DFT results

Within DFT (r2SCAN), K3ClBr2 in P-3m1 (at 0.5 GPa) is found to have a lowest Γ-point phonon frequency excluding acoustic modes (imaginary reported as negative) of 62.28 cm⁻¹, an orientationally averaged electronic relative permittivity ε_r,∞ of 2.416, a static refractive index n(0) averaged over directions of 1.554 and a signed birefringence (n_ε − n_ω) of -0.002. Within DFT (PBEsol), Au2AgIn2Sn in P-4m2 (-2.25% (001) biaxial strain) is found to have a lowest Γ-point phonon frequency excluding acoustic modes (imaginary reported as negative) of 41.02 cm⁻¹. KLaSnF6 in P3 was studied in DFT (PBEsol), where its lowest Γ-point phonon frequency excluding acoustic modes (imaginary reported as negative) equals 46.18 cm⁻¹, its orientationally averaged electronic relative permittivity ε_r,∞ equals 2.957, its static refractive index n(0) averaged over directions equals 1.720 and its signed birefringence (n_ε − n_ω) equals 0.037. Within hybrid DFT (HSE06), NiPtCuAl in Pmmm is found to have a lowest Γ-point phonon frequency excluding acoustic modes (imaginary reported as negative) of 132.7 cm⁻¹. Ga2Al5As2Sb5 in R3m (uniaxial strain ε = +2.4% along [0001]) was studied in PET-OMat-S (machine-learned potential), where its lowest Γ-point phonon frequency excluding acoustic modes (imaginary reported as negative) equals 28.81 cm⁻¹. Within SevenNet-0 (machine-learned potential), Co4NbV3 in I4/mmm is found to have a lowest Γ-point phonon frequency excluding acoustic modes (imaginary reported as negative) of -71.64 cm⁻¹. Within PET-MAD-S 1.6+D3(BJ) (machine-learned potential), CsK2I3 in P-3m1 is found to have a lowest Γ-point phonon frequency excluding acoustic modes (imaginary reported as negative) of 41.86 cm⁻¹. Within PET-OMat-S (machine-learned potential), LiSbTe2 in R-3m is found to have a lowest Γ-point phonon frequency excluding acoustic modes (imaginary reported as negative) of 37.19 cm⁻¹. Sr2AgO2I in R-3m was studied in PET-MAD-S 1.6 (machine-learned potential), where its lowest Γ-point phonon frequency excluding acoustic modes (imaginary reported as negative) equals 52.91 cm⁻¹, its isotropic average of the lattice thermal conductivity tensor at room temperature equals 4.389 W/m·K, its 300 K lattice thermal conductivity (LTC) transverse to the c axis equals 4.709 W/m·K, its c-axis κ_lat at room temperature equals 3.749 W/m·K and its orientation-averaged phonon thermal conductivity at room temperature for isotopically pure material equals 4.412 W/m·K. Within PET-OMAD-S (machine-learned potential), TiRuAl6 in P4/mmm is found to have a lowest Γ-point phonon frequency excluding acoustic modes (imaginary reported as negative) of -76.87 cm⁻¹. Cd2Zn4S2TeSe3 in C2 (in the unit cell of Mg2Zn4S2TeSe3) was studied in DFT (r2SCAN), where its lowest Γ-point phonon frequency excluding acoustic modes (imaginary reported as negative) equals 50.08 cm⁻¹, its orientationally averaged electronic relative permittivity ε_r,∞ equals 6.383 and its static refractive index n(0) averaged over directions equals 2.526. Within DFT (PBEsol), La4Se3O4 in Amm2 (-2.4% (010) biaxial strain) is found to have a lowest Γ-point phonon frequency excluding acoustic modes (imaginary reported as negative) of 25.20 cm⁻¹. SrAg5 in P6/mmm (+1.5% (11-20) biaxial strain) was studied in hybrid DFT (HSE06), where its lowest Γ-point phonon frequency excluding acoustic modes (imaginary reported as negative) equals 46.23 cm⁻¹. Within MACE-MPA-0 (machine-learned potential), wolframite-type NiMoO4 (-2% (010) biaxial strain) (remark: not the ground state) is found to have a lowest Γ-point phonon frequency excluding acoustic modes (imaginary reported as negative) of 106.5 cm⁻¹. alpha-CF4 (pressure: 4 GPa) was studied in PET-OMAD-S+D3(BJ) (machine-learned potential), where its lowest Γ-point phonon frequency excluding acoustic modes (imaginary reported as negative) equals 69.88 cm⁻¹. Zr3AuN in Pm-3m was studied in DFT (PBEsol), where its lowest Γ-point phonon frequency excluding acoustic modes (imaginary reported as negative) equals 86.41 cm⁻¹.